DFT results

formula; space group; system; method; remark; result
(110) Er2CuAl surface; P4/mmm; -; r²SCAN; on (110), N next to Er, H to Cu and Er; "barrier to splitting adsorbed NH3 in r2SCAN 0.69 eV; energy of NH3's fragments side by side in r2SCAN -2.18 eV; transition-state energy for splitting NH3 in r2SCAN -0.374 eV"
Hf6RuBi2; P-62m; -; r²SCAN; -; resistivity times mean free path along worst axis 57.8 ×10⁻¹⁶ Ω m²
YPdIn6; P4/mmm; -; r²SCAN; -; "plasma frequency 4.44 eV; rms Fermi velocity 7.71 ×10⁵ m/s; resistivity times mean free path 21.1 ×10⁻¹⁶ Ω m²; lowest plasma frequency 3.93 eV; highest plasma frequency 4.68 eV; resistivity times mean free path along best axis 20.3 ×10⁻¹⁶ Ω m²"
ScFeGe; P-62m; (0001) surface, slab: large; r²SCAN; -; adsorption energy of H by r2SCAN -1.33 eV
ordered TiFeNiGa0.5Al0.5; P-4m2; -; r²SCAN; -; calculated band gap 0.00 eV
InGa3As4; Pmm2; -1% biaxial strain in the (010) plane; r²SCAN; -; "energy relative to the unstrained cell 2.215 meV/atom; mean in-plane stress, positive in tension -1.489 GPa"
Rh3Ga; Fm-3m; -; MACE-MPA-0 (machine-learned potential); doubtful: the cell is unstable against strain in DFT; "elastic constant C11 169.3 GPa; elastic constant C12 251.6 GPa; elastic constant C44 64.81 GPa"
(10-14) AgAsSe2 surface; R-3m; AgAsSe2-terminated, with AgAsSe2 beneath, from the bulk band edges; HSE06; -; surface electron affinity 4.16 eV
Si4N2O5 glass; -; Fe on the Si site (FeSi), site average, Fermi energy at the valence-band edge, relative to body-centred cubic iron and elemental silicon; r²SCAN; "the same calculation in HSE06 failed its lab check in oxides; a learned potential made the glass"; "formation energy (charge +1) 5.50 eV; formation energy (charge 0) 5.24 eV; formation energy (charge -1) 6.09 eV; formation energy (charge -2) 10.03 eV"
La3Co2O7; I4/mmm; -; r²SCAN; -; volume 12.3 Å³ per atom
effenbergerite (BaCuSi4O10); -; (001) slab, terminated by a half layer of Ba, with CuO4 beneath; r²SCAN; -; surface energy 0.63 J/m²
DyCuSn; P6_3mc; -; r²SCAN+SOC; The undoped crystal's own electrons and holes change the coefficient by 10 μV/K or more up to 10²⁰ per cm³ at 300 K, up to 10²⁰ at 600 K and up to 10²¹ at 900 K, and the second set's often at heavier doping and lower temperature too. Those values, of which some even have their sign reversed, hang on the overlap, and on giving electrons and holes the same relaxation time. r2SCAN can close a real gap. In the DFT code and without spin-orbit coupling, HSE06 gives these bands no gap; "undoped Seebeck coefficient (300 K) -13 μV/K; undoped Seebeck coefficient (600 K) -24 μV/K; undoped Seebeck coefficient (900 K) -31 μV/K"